La2TiO5 (Pnma)
functional: r2SCAN
Wulff shape elongation: 1.3
Wulff shape flatness: 1.25
dominant facet family's share of the equilibrium crystal shape (ECS) area: 59 %
weighted surface energy of the Wulff shape: 0.81 J/m2
formation energy E_f of 5 nm NPs: -3.571 eV per atom
sphericity of the Wulff shape: 0.868